First-principles data

1. Au5Zn5Al2 (R-3m): DFT-r2SCAN number of 5d electrons per gold atom in filled states 9.7, barycentre of the filled part of the Au 5d band referenced to the Fermi energy -5.41 eV, number of 3d electrons per zinc atom in filled states 10, barycentre of the filled part of the Zn 3d band referenced to the Fermi energy -7.85 eV, number of 3p electrons per aluminum atom in filled states 3.0, barycentre of the filled part of the Al 3p band referenced to the Fermi energy -4.02 eV
2. CsAcPdO3 (C2/m): DFT-r2SCAN number of 5p electrons per cesium atom in filled states 5.9, band center ε_5p − E_VBM of occupied Cs states -8.53 eV, number of 4d electrons per palladium atom in filled states 8.6, band center ε_4d − E_VBM of occupied Pd states -2.56 eV, number of 6d electrons per actinium atom in filled states 1.2, band center ε_6d − E_VBM of occupied Ac states -3.12 eV
3. C7H6ClN5Zn (Cc): r²SCAN+rVV10 number of 3d electrons per zinc atom in filled states 9.9, band center ε_3d − E_VBM of occupied Zn states -4.86 eV, number of 2p electrons per carbon atom in filled states 2.8, band center ε_2p − E_VBM of occupied C states -4.83 eV, number of 2p electrons per nitrogen atom in filled states 3.4, band center ε_2p − E_VBM of occupied N states -4.28 eV
4. Zn3Ga7 (C2/m): DFT-r2SCAN number of 3d electrons per zinc atom in filled states 10, barycentre of the filled part of the Zn 3d band referenced to the Fermi energy -7.80 eV, number of 4s electrons per gallium atom in filled states 1.3, barycentre of the filled part of the Ga 4s band referenced to the Fermi energy -5.63 eV, number of 4p electrons per gallium atom in filled states 2.2, barycentre of the filled part of the Ga 4p band referenced to the Fermi energy -4.48 eV
5. La8As4Se3S (R-3m): r²SCAN+rVV10 number of 5d electrons per lanthanum atom in filled states 2.0, number of 4f electrons per lanthanum atom in filled states 0.2, barycentre of the filled part of the La 4f band referenced to the Fermi energy -2.35 eV, number of 4s electrons per arsenic atom in filled states 1.5, barycentre of the filled part of the As 4s band referenced to the Fermi energy -10.55 eV, number of 4p electrons per arsenic atom in filled states 3.7
6. C12H12NaO12Tb (C222_1): r²SCAN+rVV10 number of 5d electrons per terbium atom in filled states 1.2, band center ε_5d − E_VBM of occupied Tb states -4.14 eV, number of 1s electrons per hydrogen atom in filled states 0.5, band center ε_1s − E_VBM of occupied H states -5.89 eV, number of 2p electrons per carbon atom in filled states 2.4, band center ε_2p − E_VBM of occupied C states -4.95 eV
7. Ag7BiSe6 (R3): DFT-r2SCAN number of 4d electrons per silver atom in filled states 9.8, barycentre of the filled part of the Ag 4d band referenced to the Fermi energy -3.75 eV, number of 6s electrons per bismuth atom in filled states 1.9, barycentre of the filled part of the Bi 6s band referenced to the Fermi energy -10.62 eV, number of 6p electrons per bismuth atom in filled states 2.3, number of 4p electrons per selenium atom in filled states 4.7
8. C11H8BrHgI2N3O (C2/m): r²SCAN+rVV10 number of 5d electrons per mercury atom in filled states 9.9, band center ε_5d − E_VBM of occupied Hg states -6.45 eV, number of 2p electrons per carbon atom in filled states 2.6, band center ε_2p − E_VBM of occupied C states -5.17 eV, number of 2p electrons per oxygen atom in filled states 4.6, band center ε_2p − E_VBM of occupied O states -3.09 eV
9. Cs4KZn3F12 (Im-3m): DFT-r2SCAN number of 5p electrons per cesium atom in filled states 5.9, barycentre of the filled part of the Cs 5p band referenced to the Fermi energy -4.79 eV, number of 3p electrons per potassium atom in filled states 6.0, barycentre of the filled part of the K 3p band referenced to the Fermi energy -10.37 eV, number of 3d electrons per zinc atom in filled states 9.8, barycentre of the filled part of the Zn 3d band referenced to the Fermi energy -3.93 eV
10. TbCr6Ge6 (Amm2): DFT-r2SCAN number of 4p electrons per germanium atom in filled states 2.9, barycentre of the filled part of the Ge 4p band referenced to the Fermi energy -3.52 eV
11. Pd4Ag3Al (I4/mmm): DFT-r2SCAN number of 4d electrons per palladium atom in filled states 9.5, barycentre of the filled part of the Pd 4d band referenced to the Fermi energy -2.59 eV, number of 4d electrons per silver atom in filled states 9.8, barycentre of the filled part of the Ag 4d band referenced to the Fermi energy -4.49 eV, number of 3p electrons per aluminum atom in filled states 2.0, barycentre of the filled part of the Al 3p band referenced to the Fermi energy -3.99 eV
12. BaAg2InTe4 (I-42m): r²SCAN+rVV10 number of 4d electrons per silver atom in filled states 9.8, barycentre of the filled part of the Ag 4d band referenced to the Fermi energy -4.23 eV, number of 5p electrons per barium atom in filled states 6.0, barycentre of the filled part of the Ba 5p band referenced to the Fermi energy -13.22 eV, number of 5s electrons per indium atom in filled states 1.1, barycentre of the filled part of the In 5s band referenced to the Fermi energy -6.10 eV
13. Ti3V3Ge5 (C2/m): DFT-r2SCAN number of 3d electrons per titanium atom in filled states 3.0, barycentre of the filled part of the Ti 3d band referenced to the Fermi energy -1.92 eV, number of 3d electrons per vanadium atom in filled states 4.0, barycentre of the filled part of the V 3d band referenced to the Fermi energy -1.89 eV, number of 4s electrons per germanium atom in filled states 1.4, barycentre of the filled part of the Ge 4s band referenced to the Fermi energy -9.35 eV
14. Cs4ZnSb2 (R-3m): r²SCAN+rVV10 number of 5p electrons per antimony atom in filled states 4.7, band center ε_5p − E_VBM of occupied Sb states -0.72 eV
15. La3In2Ga (P-3m1): DFT-r2SCAN number of 5p electrons per indium atom in filled states 1.9, barycentre of the filled part of the In 5p band referenced to the Fermi energy -1.51 eV, number of 4s electrons per gallium atom in filled states 1.3, barycentre of the filled part of the Ga 4s band referenced to the Fermi energy -5.82 eV, number of 4p electrons per gallium atom in filled states 2.0, barycentre of the filled part of the Ga 4p band referenced to the Fermi energy -1.34 eV
16. PrGeSi (Imma): DFT-r2SCAN number of 5d electrons per praseodymium atom in filled states 2.3, barycentre of the filled part of the Pr 5d band referenced to the Fermi energy -2.69 eV, number of 4s electrons per germanium atom in filled states 1.4, barycentre of the filled part of the Ge 4s band referenced to the Fermi energy -8.76 eV, number of 4p electrons per germanium atom in filled states 2.7, barycentre of the filled part of the Ge 4p band referenced to the Fermi energy -3.54 eV